We ran HSE06 on a (10-2) slab of monoclinic hexaindium heptasulfide (In6S7) (P21/m, no. 11) (In-terminated, with 2 S beneath, from the bulk band edges) and found that its surface ionization energy is 5.23 eV.
When the (110) surface of C12H16CaK2N12O16 (C2/m) (ending in 2 H over 2 O, from the bulk band edges) is calculated with r2SCAN+rVV10, the surface ionization energy is 6.76 eV.